DFT results

When PuBaRb2O5 in #71 is calculated with DFT (r2SCAN), the ΔE_hull is 17 meV/atom, the energy of cohesion is 4.87 eV atom⁻¹, the density is 6.07 g/cc and the SOC-corrected formation energy is -2.596 eV atom⁻¹. We ran r2SCAN+rVV10 on LiGeVTe3 in #11 and found that its ΔE_hull is 62 meV/atom, its energy of cohesion is 3.54 eV atom⁻¹, its density is 5.61 g/cc and its SOC-corrected formation energy is -0.513 eV atom⁻¹. We ran r2SCAN+rVV10 on HfCaRb2Te4 in #10 and found that its ΔE_hull is 19 meV/atom, its energy of cohesion is 3.92 eV atom⁻¹, its density is 5.27 g/cc and its SOC-corrected formation energy is -1.342 eV atom⁻¹. We ran r2SCAN+rVV10 on C8H8O2 in #2 and found that its ΔE_hull is 134 meV/atom, its energy of cohesion is 5.07 eV atom⁻¹ and its density is 1.42 g/cc. We ran r2SCAN+rVV10 on HfBeCs2Se4 in #70 and found that its ΔE_hull is 53 meV/atom, its energy of cohesion is 4.27 eV atom⁻¹, its density is 4.74 g/cc and its SOC-corrected formation energy is -1.400 eV atom⁻¹. When FeSrOSe in #62 is calculated with DFT (r2SCAN), the ΔE_hull is 77 meV/atom, the energy of cohesion is 4.79 eV atom⁻¹ and the density is 4.75 g/cc. We ran r2SCAN+U+rVV10 on TiInPbI6 in #1 and found that its ΔE_hull is 56 meV/atom, its density is 5.25 g/cc and its SOC-corrected formation energy is -0.685 eV atom⁻¹. When Y3Ag3SnS8 in R-3m is calculated with DFT (r2SCAN), the ΔE_hull is 43 meV/atom, the energy of cohesion is 4.50 eV atom⁻¹, the density is 4.73 g/cc and the SOC-corrected formation energy is -1.305 eV atom⁻¹. We ran r2SCAN+rVV10 on C10H7F3N2O2 in #4 and found that its ΔE_hull is 446 meV/atom, its energy of cohesion is 4.94 eV atom⁻¹ and its density is 1.58 g/cc. We ran r2SCAN+rVV10 on RbAg2NbSe4 in Ama2 and found that its ΔE_hull is 5 meV/atom, its energy of cohesion is 3.86 eV atom⁻¹ and its density is 4.99 g/cc. We ran r2SCAN+rVV10 on Cs3CeSc2S6 in C2/m and found that its ΔE_hull is 22 meV/atom, its energy of cohesion is 4.83 eV atom⁻¹ and its density is 4.14 g/cc. We ran r2SCAN+U on MnLiP4O12 in #1 and found that its ΔE_hull is 22 meV/atom and its density is 2.66 g/cc. We ran DFT (r2SCAN) on zirconium tungsten molybdate (ZrWMoO8) in #146 and found that its ΔE_hull is 20 meV/atom, its energy of cohesion is 6.42 eV atom⁻¹, its density is 5.01 g/cc and its SOC-corrected formation energy is -2.594 eV atom⁻¹. When Cs3SrSn2Br9 in P-3m1 is calculated with r2SCAN+rVV10, the ΔE_hull is 34 meV/atom, the energy of cohesion is 3.27 eV atom⁻¹, the density is 4.02 g/cc and the SOC-corrected formation energy is -1.632 eV atom⁻¹. When Pu2URb3Se6 in #12 is calculated with r2SCAN+rVV10, the ΔE_hull is 0.0 meV/atom, the energy of cohesion is 4.44 eV atom⁻¹, the density is 6.33 g/cc and the SOC-corrected formation energy is -1.739 eV atom⁻¹. We ran DFT (r2SCAN) on HoPr2K3O6 in #12 (remark: 4f levels left out) and found that its ΔE_hull is 10 meV/atom and its density is 5.26 g/cc. When LiCmTi2O6 in #26 is calculated with DFT (r2SCAN), the ΔE_hull is 7 meV/atom, the energy of cohesion is 6.46 eV atom⁻¹, the density is 6.62 g/cc, the net magnetisation is 0.00 μB per formula unit and the SOC-corrected formation energy is -3.280 eV atom⁻¹. When K2FrI3 in #164 is calculated with r2SCAN+rVV10, the ΔE_hull is 27 meV/atom, the density is 3.93 g/cc and the SOC-corrected formation energy is -1.671 eV atom⁻¹. When Np3YK4Se8 in #166 is calculated with r2SCAN+rVV10, the ΔE_hull is 0.0 meV/atom, the energy of cohesion is 4.65 eV atom⁻¹, the density is 5.51 g/cc and the SOC-corrected formation energy is -1.830 eV atom⁻¹. We ran DFT (r2SCAN) on NbLiSiO5 in #15 and found that its ΔE_hull is 11 meV/atom, its energy of cohesion is 6.23 eV atom⁻¹ and its density is 3.60 g/cc. We ran r2SCAN+rVV10 on AgGd2KSe4 in #63 and found that its ΔE_hull is 11 meV/atom, its energy of cohesion is 4.64 eV atom⁻¹ and its density is 6.01 g/cc. When Ag3SeI in P21 is calculated with r2SCAN+rVV10, the ΔE_hull is 18 meV/atom, the energy of cohesion is 2.90 eV atom⁻¹, the density is 7.21 g/cc and the SOC-corrected formation energy is -0.157 eV atom⁻¹. When BiNa2KI6 in #5 is calculated with r2SCAN+rVV10, the ΔE_hull is 26 meV/atom, the energy of cohesion is 2.56 eV atom⁻¹, the density is 4.36 g/cc and the SOC-corrected formation energy is -1.069 eV atom⁻¹. When OsCrLi4O6 in #5 is calculated with r2SCAN+U, the ΔE_hull is 0.0 meV/atom, the density is 5.75 g/cc and the SOC-corrected formation energy is -2.066 eV atom⁻¹. When Pb2RbP5O15 in #7 is calculated with DFT (r2SCAN), the ΔE_hull is 10 meV/atom, the energy of cohesion is 5.10 eV atom⁻¹, the density is 4.51 g/cc and the SOC-corrected formation energy is -2.206 eV atom⁻¹. We ran DFT (r2SCAN) on Cs3BiAs2O8 in #164 and found that its ΔE_hull is 0.0 meV/atom, its energy of cohesion is 4.04 eV atom⁻¹, its density is 5.34 g/cc and its SOC-corrected formation energy is -1.651 eV atom⁻¹. We ran r2SCAN+rVV10 on NpBa2Na3S6 in #12 and found that its ΔE_hull is 61 meV/atom, its energy of cohesion is 4.38 eV atom⁻¹, its density is 4.07 g/cc and its SOC-corrected formation energy is -1.789 eV atom⁻¹. We ran DFT (r2SCAN) on ZrLiCsS3 in #63 and found that its ΔE_hull is 7 meV/atom, its energy of cohesion is 4.55 eV atom⁻¹ and its density is 3.67 g/cc. When AuYRaSe3 in #63 is calculated with r2SCAN+rVV10, the ΔE_hull is 5 meV/atom, the energy of cohesion is 4.71 eV atom⁻¹, the density is 7.59 g/cc and the SOC-corrected formation energy is -1.715 eV atom⁻¹. When CrCo2S4 in #74 is calculated with DFT (r2SCAN), the ΔE_hull is 35 meV/atom, the energy of cohesion is 4.24 eV atom⁻¹ and the density is 4.35 g/cc. When Tl2RbCs3F6 in #12 is calculated with DFT (r2SCAN), the ΔE_hull is 32 meV/atom, the energy of cohesion is 3.53 eV atom⁻¹, the density is 5.72 g/cc and the SOC-corrected formation energy is -2.475 eV atom⁻¹. Experimentally, BaMoO4 (I41/a) has a density of 4.975 g/cm³ (298 K). When BaMoO4 in P21/m is calculated with DFT (r2SCAN), the ΔE_hull is 55 meV/atom, the energy of cohesion is 5.88 eV atom⁻¹ and the density is 4.79 g/cc.